First-principles data

Lu2MnFeO6 (#14); r2SCAN+U; unit cell volume (Z = 2): 219.4 Å³; volume per atom: 10.97 Å³
CrAlGe (Fdd2); r²SCAN; unit cell volume (Z = 8): 353.0 Å³